trigonal Al2 Si2 Y1(11-20) (P-3m1, #164), thickness t = 4.2 Å; DFT (PBEsol) (remark: doubtful); density of states at the Fermi level 0.417 states/eV per atom
orthorhombic Ba1 F1 In1 O2 (Pmma, #51); HSE06 hybrid DFT; theoretical least direct gap 3.82 eV
monoclinic Mn1 O4 Sc1 Ti1 (C2/c, #15), double counting: following, kelvin: 600; PBEsol+DMFT at 600 K, paramagnetic; gap of the paramagnet by DMFT 0.6 eV; paramagnet's largest lasting local moment along one axis by DMFT 4.8 μB; largest instantaneous local moment along one axis by DMFT 4.85 μB
cubic Nb1 Ti1 (Pm-3m, #221); r2SCAN meta-GGA; density 6.60 g/cm³; energy above competing phases 89 meV/atom; cohesive energy 5.47 eV/atom; states at Fermi level 1.33 per eV per atom
trigonal Hf1 N3 Ti2 (P-3m1, #164); DFT (PBEsol); resistivity at 300 K 18.3 μΩ cm
rhombohedral Sb1 Sc1 Se2 Te1 (R3m, #160), two-dimensional (2D) nanosheet, thickness of 3 layers; MACE-MPA-0+D3(BJ) (machine-learned potential); cleavage energy 0.52 J/m²
orthorhombic Ge4 Rh4 U3 (Immm, #71); r2SCAN meta-GGA; volume 18.1 Å³ per atom
Ca2Pd (P-62m); DFT (PBEsol); energy of formation -0.49 eV per atom
AlB2-type TaB2 (P6/mmm), +1.8% shear strain between [1-100] and [0001]; MACE-MPA-0 (machine-learned potential); lowest optical phonon at the zone centre (negative if imaginary) 367.1 cm⁻¹
tetragonal Cu2 Na1 O4 Y1 (P4/mmm, #123); DFT (PBEsol); volume 11.4 Å³ per atom
rhombohedral Mg1 S2 Zr1 (R-3m, #166), NM calculation; r2SCAN meta-GGA; energy of formation -1.57 eV per atom
NiBO3 (R-3); DFT (PBE); net moment 0.00 μB per atom
tetragonal Mn2 P1 Rb1 Te1 (I4mm, #107); DFT (PBEsol); largest atomic moment 3.13 μB; magnetisation 0.00 T; lead of parallel spins over the best other order -143 meV per magnetic atom
monoclinic Mn1 Nb2 O8 Zr1 (P2, #3); r2SCAN+U; density 5.34 g/cm³; energy above competing phases 15 meV/atom
beta-GaS (P6_3/mmc, #194), two-dimensional (2D) nanosheet, thickness of 3 layers; vdW-DF2; cleavage energy 0.25 J/m²
SrSn2 (Imma); r2SCAN meta-GGA; net moment 0.00 μB per atom